{"formula": "Ta3SBr7", "sg": "Cm", "xc": "HSE06 + spin-orbit coupling", "intrinsic σ/τ at 900 K [×10¹⁸ per Ω m s]": 0.00051}
{"formula": "Bi3ScS6 (bismuth scandium sulfide)", "sg": "R-3", "xc": "HSE06 + spin-orbit coupling", "undoped electrical conductivity over relaxation time along the a axis at 900 K [×10¹⁸ per Ω m s]": 0.00019, "intrinsic σ/τ along c at 900 K [×10¹⁸ per Ω m s]": 0.00016}
{"formula": "Ba2Mg2As2O", "sg": "C2/m", "xc": "r2SCAN + spin-orbit coupling", "intrinsic σ/τ at 900 K [×10¹⁸ per Ω m s]": 0.00063}
{"formula": "In2SeS", "sg": "P3m1", "xc": "r2SCAN + spin-orbit coupling", "remark": "The undoped crystal's own electrons and holes change the coefficient by 10 μV/K or more up to 10¹⁸ per cm³ at 900 K, and the second set's often at heavier doping and lower temperature too. Those values hang on the gap, and on giving electrons and holes the same relaxation time. r2SCAN usually makes a gap too narrow. HSE06 gives these bands a gap of 1.04 eV", "intrinsic σ/τ at 600 K [×10¹⁸ per Ω m s]": 0.0019, "intrinsic σ/τ at 900 K [×10¹⁸ per Ω m s]": 0.046}
{"formula": "MoN2 (molybdenum nitride)", "sg": "P-6m2", "xc": "r2SCAN + spin-orbit coupling", "remark": "The undoped crystal's own electrons and holes change the coefficient by 10 μV/K or more up to 10¹⁸ per cm³ at 900 K, and the second set's often at heavier doping and lower temperature too. Those values hang on the gap, and on giving electrons and holes the same relaxation time. r2SCAN usually makes a gap too narrow. HSE06 gives these bands a gap of 1.17 eV", "undoped electrical conductivity over relaxation time along the a axis at 600 K [×10¹⁸ per Ω m s]": 0.00040, "undoped electrical conductivity over relaxation time along the a axis at 900 K [×10¹⁸ per Ω m s]": 0.020, "intrinsic σ/τ along c at 600 K [×10¹⁸ per Ω m s]": 0.00042, "intrinsic σ/τ along c at 900 K [×10¹⁸ per Ω m s]": 0.023}
{"formula": "intermetallic Hf2Ni2GaBi", "sg": "I-42d", "xc": "HSE06 + spin-orbit coupling", "undoped electrical conductivity over relaxation time along the a axis at 300 K [×10¹⁸ per Ω m s]": 0.00082, "undoped electrical conductivity over relaxation time along the a axis at 600 K [×10¹⁸ per Ω m s]": 0.15, "undoped electrical conductivity over relaxation time along the a axis at 900 K [×10¹⁸ per Ω m s]": 1.1, "intrinsic σ/τ along c at 300 K [×10¹⁸ per Ω m s]": 0.00037, "intrinsic σ/τ along c at 600 K [×10¹⁸ per Ω m s]": 0.099, "intrinsic σ/τ along c at 900 K [×10¹⁸ per Ω m s]": 0.86}
{"formula": "Mo3Te2S4", "sg": "P3m1", "xc": "r2SCAN + spin-orbit coupling", "remark": "The undoped crystal's own electrons and holes change the coefficient by 10 μV/K or more up to 10²⁰ per cm³ at 300 K, up to 10²¹ at 600 K and up to 10²¹ at 900 K, and the second set's often at heavier doping and lower temperature too. Those values, of which some even have their sign reversed, hang on the overlap, and on giving electrons and holes the same relaxation time. r2SCAN can close a real gap. HSE06 gives these bands no gap", "intrinsic σ/τ at 300 K [×10¹⁸ per Ω m s]": 14, "intrinsic σ/τ at 600 K [×10¹⁸ per Ω m s]": 18, "intrinsic σ/τ at 900 K [×10¹⁸ per Ω m s]": 21}
{"formula": "Ag5VS4F2", "sg": "Amm2", "xc": "r2SCAN + spin-orbit coupling", "remark": "The undoped crystal's own electrons and holes change the coefficient by 10 μV/K or more up to 10¹⁹ per cm³ at 600 K and up to 10²⁰ at 900 K, and the second set's often at heavier doping and lower temperature too. Those values hang on the gap, and on giving electrons and holes the same relaxation time. r2SCAN usually makes a gap too narrow. HSE06 gives these bands a gap of 1.10 eV", "intrinsic σ/τ at 300 K [×10¹⁸ per Ω m s]": 0.00073, "intrinsic σ/τ at 600 K [×10¹⁸ per Ω m s]": 0.13, "intrinsic σ/τ at 900 K [×10¹⁸ per Ω m s]": 0.90}
{"formula": "CuGa3As2Se2", "sg": "P-4m2", "xc": "r2SCAN + spin-orbit coupling", "remark": "The undoped crystal's own electrons and holes change the coefficient by 10 μV/K or more up to 10¹⁹ per cm³ at 600 K and up to 10²⁰ at 900 K, and the second set's often at heavier doping and lower temperature too. Those values, of which some even have their sign reversed, hang on the gap, and on giving electrons and holes the same relaxation time. r2SCAN usually makes a gap too narrow. HSE06 gives these bands a gap of 0.91 eV", "intrinsic σ/τ at 300 K [×10¹⁸ per Ω m s]": 0.0072, "intrinsic σ/τ at 600 K [×10¹⁸ per Ω m s]": 0.27, "intrinsic σ/τ at 900 K [×10¹⁸ per Ω m s]": 1.1}
{"formula": "KHgSb (potassium mercury antimonide)", "sg": "P63/mmc", "xc": "HSE06 + spin-orbit coupling", "undoped electrical conductivity over relaxation time along the a axis at 300 K [×10¹⁸ per Ω m s]": 0.025, "undoped electrical conductivity over relaxation time along the a axis at 600 K [×10¹⁸ per Ω m s]": 0.91, "undoped electrical conductivity over relaxation time along the a axis at 900 K [×10¹⁸ per Ω m s]": 3.6, "intrinsic σ/τ along c at 300 K [×10¹⁸ per Ω m s]": 0.00096, "intrinsic σ/τ along c at 600 K [×10¹⁸ per Ω m s]": 0.030, "intrinsic σ/τ along c at 900 K [×10¹⁸ per Ω m s]": 0.098}
{"formula": "SrTeS2", "sg": "C2/c", "xc": "HSE06 + spin-orbit coupling", "intrinsic σ/τ along the most conductive axis at 900 K [×10¹⁸ per Ω m s]": 0.0037, "relaxation-time-normalized conductivity at 900 K (undoped, second-highest principal value) [×10¹⁸ per Ω m s]": 0.0036, "σ/τ (no doping, third principal direction, T = 900 K) [×10¹⁸ per Ω m s]": 0.00044}
{"formula": "Ba3Te2Se", "sg": "P-3m1", "xc": "r2SCAN + spin-orbit coupling", "intrinsic σ/τ at 900 K [×10¹⁸ per Ω m s]": 0.00017}
{"formula": "Mg3In2Se6 (magnesium indium selenide)", "sg": "R3", "xc": "r2SCAN + spin-orbit coupling", "undoped electrical conductivity over relaxation time along the a axis at 900 K [×10¹⁸ per Ω m s]": 0.00060, "intrinsic σ/τ along c at 900 K [×10¹⁸ per Ω m s]": 0.00060}
{"formula": "Ga4SnSb2Se", "sg": "I-42m", "xc": "HSE06 + spin-orbit coupling", "intrinsic σ/τ at 300 K [×10¹⁸ per Ω m s]": 8.1e-06, "intrinsic σ/τ at 600 K [×10¹⁸ per Ω m s]": 0.0092, "intrinsic σ/τ at 900 K [×10¹⁸ per Ω m s]": 0.14}
{"formula": "HgCdTe2 (mercury cadmium telluride)", "sg": "P-4m2", "xc": "r2SCAN + spin-orbit coupling", "remark": "The undoped crystal's own electrons and holes change the coefficient by 10 μV/K or more up to 10¹⁸ per cm³ at 300 K, up to 10¹⁹ at 600 K and up to 10¹⁹ at 900 K, and the second set's often at heavier doping and lower temperature too. Those values, of which some even have their sign reversed, hang on the gap, and on giving electrons and holes the same relaxation time. r2SCAN usually makes a gap too narrow. HSE06 gives these bands a gap of 0.45 eV", "intrinsic σ/τ at 300 K [×10¹⁸ per Ω m s]": 0.15, "intrinsic σ/τ at 600 K [×10¹⁸ per Ω m s]": 0.67, "intrinsic σ/τ at 900 K [×10¹⁸ per Ω m s]": 1.4}
{"formula": "CuScTe2", "sg": "C2/m", "xc": "r2SCAN + spin-orbit coupling", "remark": "The undoped crystal's own electrons and holes change the coefficient by 10 μV/K or more up to 10¹⁸ per cm³ at 300 K, up to 10¹⁹ at 600 K and up to 10²⁰ at 900 K, and the second set's often at heavier doping and lower temperature too. Those values hang on the gap, and on giving electrons and holes the same relaxation time. r2SCAN usually makes a gap too narrow. HSE06 gives these bands a gap of 0.48 eV", "σ/τ (no doping, third principal direction, T = 300 K) [×10¹⁸ per Ω m s]": 0.17, "σ/τ (no doping, third principal direction, T = 600 K) [×10¹⁸ per Ω m s]": 1.6, "σ/τ (no doping, third principal direction, T = 900 K) [×10¹⁸ per Ω m s]": 4.0}
{"formula": "orthorhombic Cu2GeSe3", "sg": "Imm2", "xc": "r2SCAN + spin-orbit coupling", "remark": "The undoped crystal's own electrons and holes change the coefficient by 10 μV/K or more up to 10²¹ per cm³ at 300 K, up to 10²¹ at 600 K and up to 10²¹ at 900 K, and the second set's often at heavier doping and lower temperature too. Those values, of which some even have their sign reversed, hang on the overlap, and on giving electrons and holes the same relaxation time. r2SCAN can close a real gap", "intrinsic σ/τ at 300 K [×10¹⁸ per Ω m s]": 26, "intrinsic σ/τ at 600 K [×10¹⁸ per Ω m s]": 30, "intrinsic σ/τ at 900 K [×10¹⁸ per Ω m s]": 35}
{"formula": "CdZn2Se3 (cadmium zinc selenide)", "sg": "Cc", "xc": "r2SCAN + spin-orbit coupling", "intrinsic σ/τ along the most conductive axis at 900 K [×10¹⁸ per Ω m s]": 0.00070, "relaxation-time-normalized conductivity at 900 K (undoped, second-highest principal value) [×10¹⁸ per Ω m s]": 0.00069, "σ/τ (no doping, third principal direction, T = 900 K) [×10¹⁸ per Ω m s]": 0.00068}
{"formula": "Ca4In2N", "sg": "I41/amd", "xc": "r2SCAN + spin-orbit coupling", "remark": "The undoped crystal's own electrons and holes change the coefficient by 10 μV/K or more up to 10²⁰ per cm³ at 300 K, up to 10²¹ at 600 K and up to 10²¹ at 900 K, and the second set's often at heavier doping and lower temperature too. Those values hang on the overlap, and on giving electrons and holes the same relaxation time. r2SCAN can close a real gap. HSE06 gives these bands no gap", "intrinsic σ/τ at 300 K [×10¹⁸ per Ω m s]": 130, "intrinsic σ/τ at 600 K [×10¹⁸ per Ω m s]": 130, "intrinsic σ/τ at 900 K [×10¹⁸ per Ω m s]": 130}
{"formula": "AgScSeS", "sg": "R3m", "xc": "HSE06 + spin-orbit coupling", "intrinsic σ/τ at 900 K [×10¹⁸ per Ω m s]": 0.00010}
{"formula": "Ag3BiCd2O6 (silver bismuth cadmium oxide)", "sg": "C2/m", "xc": "r2SCAN + spin-orbit coupling", "remark": "The undoped crystal's own electrons and holes change the coefficient by 10 μV/K or more up to 10²¹ per cm³ at 300 K, up to 10²¹ at 600 K and up to 10²¹ at 900 K, and the second set's often at heavier doping and lower temperature too. Those values, of which some even have their sign reversed, hang on the overlap, and on giving electrons and holes the same relaxation time. r2SCAN can close a real gap. HSE06 gives these bands a gap of 0.76 eV", "σ/τ (no doping, third principal direction, T = 300 K) [×10¹⁸ per Ω m s]": 4.0, "σ/τ (no doping, third principal direction, T = 600 K) [×10¹⁸ per Ω m s]": 8.0, "σ/τ (no doping, third principal direction, T = 900 K) [×10¹⁸ per Ω m s]": 12}
{"formula": "Tl2O (thallium oxide)", "sg": "R-3m", "xc": "r2SCAN + spin-orbit coupling", "remark": "The undoped crystal's own electrons and holes change the coefficient by 10 μV/K or more up to 10¹⁸ per cm³ at 600 K and up to 10¹⁹ at 900 K, and the second set's often at heavier doping and lower temperature too. Those values, of which some even have their sign reversed, hang on the gap, and on giving electrons and holes the same relaxation time. r2SCAN usually makes a gap too narrow. HSE06 gives these bands a gap of 0.89 eV", "undoped electrical conductivity over relaxation time along the a axis at 600 K [×10¹⁸ per Ω m s]": 0.035, "undoped electrical conductivity over relaxation time along the a axis at 900 K [×10¹⁸ per Ω m s]": 0.59, "intrinsic σ/τ along c at 600 K [×10¹⁸ per Ω m s]": 0.026, "intrinsic σ/τ along c at 900 K [×10¹⁸ per Ω m s]": 0.44}
{"formula": "Cu3NbO4 (copper niobium oxide)", "sg": "I-42m", "xc": "HSE06 + spin-orbit coupling", "intrinsic σ/τ at 900 K [×10¹⁸ per Ω m s]": 0.0042}
{"formula": "WS2 (tungsten sulfide)", "sg": "P-6m2", "xc": "r2SCAN + spin-orbit coupling", "remark": "The undoped crystal's own electrons and holes change the coefficient by 10 μV/K or more up to 10¹⁸ per cm³ at 900 K, and the second set's often at heavier doping and lower temperature too. Those values hang on the gap, and on giving electrons and holes the same relaxation time. r2SCAN usually makes a gap too narrow. HSE06 gives these bands a gap of 1.59 eV", "intrinsic σ/τ at 600 K [×10¹⁸ per Ω m s]": 7.7e-05, "intrinsic σ/τ at 900 K [×10¹⁸ per Ω m s]": 0.0065}